r2SCAN predicts that Ti5Al (P-62m) has a wavelength (dip in reflectance) of 400 nm and a reflectance (dip in reflectance) of 52 %.